DFT results

Compound & Symmetry & Functional & Remark & Result & experimental value \\
\hline
orthorhombic LiSbO2 & Pbcn & r2SCAN+rVV10 & - & ρ_calc 4.48 g/cc; ΔE vs. competing phases 9 meV/atom; E_coh per atom 4.28 eV per atom & - \\
tetragonal LiAgAl2Se4 & I-4 & r2SCAN meta-GGA & - & ρ_calc 4.21 g/cc; ΔE vs. competing phases -2 meV/atom; E_coh per atom 3.72 eV per atom & - \\
triclinic Sc6HfNb5O24 & P-1 & r2SCAN meta-GGA & - & ρ_calc 5.08 g/cc; ΔE vs. competing phases 45 meV/atom; E_coh per atom 6.98 eV per atom & - \\
Y3Ag4Sn4 & Immm & r2SCAN meta-GGA & - & ρ_calc 7.63 g/cc & - \\
amorphous Ta0.59Hf0.29Al0.12O2.235 & - & r2SCAN+rVV10 & a learned potential made the glass & volumetric mass density 7.762 g/cc; tensile modulus 110.913 GPa; average coordination number of the cations 5.753; bond length averaged over all bonds 2.001 Å; formation energy per atom -3.219 eV per atom & - \\
amorphous Al26Mo63Ti11 & - & r2SCAN meta-GGA & a learned potential made the glass & volumetric mass density 7.618 g/cc; average coordination number 12.6; bond length averaged over all bonds 2.845 Å; formation energy per atom 0.0457 eV per atom & - \\
HfSnO4 & P2/c & r2SCAN meta-GGA & - & ρ_calc 8.31 g/cc; ΔE vs. competing phases 30 meV/atom & - \\
orthorhombic Ti3CSb & Pnma & r2SCAN+rVV10 & - & ρ_calc 6.13 g/cc; E_coh per atom 5.85 eV per atom; total density of states (TDOS) at EF 0.447 per eV per atom & - \\
face-centered cubic Ni & - & r2SCAN meta-GGA & - & ρ_calc 9.26 g/cc; ΔE vs. competing phases 0 meV/atom; E_coh per atom 4.65 eV per atom; total density of states (TDOS) at EF 1.18 per eV per atom & density = 8906 kg/m³, or 8.906 g/cm³ (293 K), cohesive energy = 4.44 eV per atom (fcc) \\
trigonal Zr21Si6C6N22 & P-3m1 & GGA-PBEsol & - & ρ_calc 6.48 g/cc; ΔE vs. competing phases 31 meV/atom; total density of states (TDOS) at EF 0.10 per eV per atom & - \\
rhombohedral MgCoPdO3 & R3m & r2SCAN+U & - & ρ_calc 6.45 g/cc; ΔE vs. competing phases 131 meV/atom; total density of states (TDOS) at EF 0.08 per eV per atom & - \\
L12 CoNi3 & Pm-3m & r2SCAN meta-GGA & - & ρ_calc 9.16 g/cc; ΔE vs. competing phases 29 meV/atom; E_coh per atom 4.66 eV per atom; total density of states (TDOS) at EF 1.27 per eV per atom & - \\
Y5C3P & Cmcm & r2SCAN meta-GGA & - & ρ_calc 4.92 g/cc; ΔE vs. competing phases 5 meV/atom; E_coh per atom 5.96 eV per atom; total density of states (TDOS) at EF 0.02 per eV per atom & - \\
Ni3ZrO5 & P21/c & r2SCAN+U & - & ρ_calc 6.12 g/cc; ΔE vs. competing phases 42 meV/atom & - \\
HfZr2O6 & Pbca & r2SCAN meta-GGA & - & ρ_calc 7.19 g/cc; ΔE vs. competing phases 10 meV/atom; E_coh per atom 7.62 eV per atom & - \\
orthorhombic LaNi3PtAl6 & Amm2 & r2SCAN meta-GGA & - & ρ_calc 6.543 g/cc; ⟨dNN⟩ 2.522 Å; a-axis lattice constant 3.979 Å; b 7.023 Å; lattice parameter c 12.21 Å; mean first-shell distance at the Al site 2.706 Å & - \\